Calculated properties

Al3TeSeS [P1, No. 1] | HSEsol | magnetic moment per formula unit: 0.00 μB